DFT results

CoAsO4 [C2/m]; DFT (PBEsol) (remark: doubtful); m_h* (harmonic average over directions): 4.118 m0
tetragonal Ga2SiS [I-42d, #122]; r2SCAN+D4 (remark: doubtful); m_h* (harmonic average over directions): 0.721 m0
Ga2BP3 [I-4m2]; mBJ; m_h* (harmonic average over directions): 0.307 m0
SrSc2O4 [Ama2]; r2SCAN meta-GGA; m_h* (harmonic average over directions): 4.616 m0
zircon-type ScPO4; DFT (PBEsol) (remark: doubtful); m_h* (harmonic average over directions): 2.432 m0
monoclinic C6H8N2O2 [P21/c, #14]; rVV10; m_h* (harmonic average over directions): 2.863 m0
trigonal ZnSnSSe [P3m1, #156]; r2SCAN+rVV10; m_h* (harmonic average over directions): 0.410 m0
Rn [P63/mmc]; DFT-LDA; m_h* (harmonic average over directions): 0.819 m0